Calculations on Al2AsInP2 (No. 156) with r²SCAN yield a volume of the unit cell of 137.6 Å³ and a number of formula units Z of 1.
Calculations on AuNb6Ta (No. 38) with PBEsol yield a unit-cell volume (Z = 2) of 278.8 Å³.
Calculations on Br5CaCsMn (No. 15) with r2SCAN+U+rVV10 yield a unit cell volume (32 atoms) of 1169 Å³.
With rVV10, we obtain for Sr3Bi2S4Te2 (R-3m) a cell volume V (hexagonal axes, 33 atoms) of 994.5 Å³.
With MACE-MPA-0 (machine-learned potential), we obtain for Fe3Ni5Zn2 (No. 123) a cell volume (10 atoms) of 117.8 Å³ and a volume per atom of 11.78 Å³.
Calculations on Cl6InKV (No. 163) with r2SCAN+U+rVV10 yield a unit cell volume (Z = 2) of 493.2 Å³.
With PBE0, we obtain for CsF6Sb (No. 156) a unit cell volume (8 atoms) of 188.9 Å³ and a volume per atom of 23.61 Å³.
Calculations on GePdPt (No. 186) with AM05 yield a cell volume (Z = 2) of 93.41 Å³.